DFT results

Q: What does derived from r2SCAN and from AFQMC on cohesion (with the RPA's size correction) give for low quartz (SiO2)?
A: The cohesive energy by AFQMC per volume is 0.512 eV/Å³.